Calculated properties

According to r²SCAN, Ba5Au [Cm] has an energy above the convex hull of 29 meV atom⁻¹, a cohesive energy of 2.53 eV atom⁻¹, a density of states at the Fermi level of 0.51 per eV per atom, a Sommerfeld constant without mass enhancement of 7.20 mJ/(mol K²), a ρ<sub>calc</sub> of 4.24 g cm⁻³ and a heat of formation with spin-orbit effects included of -0.259 eV atom⁻¹.

According to r²SCAN, Y<sub>3</sub>Pd<sub>3</sub>Al<sub>8</sub> [C2/m, no. 12] has an energy above the convex hull of 48 meV atom⁻¹, a cohesive energy of 4.55 eV atom⁻¹, a density of states at the Fermi level of 0.32 per eV per atom, a Sommerfeld constant without mass enhancement of 10.6 mJ/(mol K²) and a ρ<sub>calc</sub> of 5.17 g cm⁻³.